Computed values

* hexagonal Y2Mg3Cu in P6_3/mmc: DFT (r2SCAN) colour CIELAB (L*) 76, colour CIELAB (a*) 10, colour CIELAB (b*) 2, colour CIELAB (C*) 10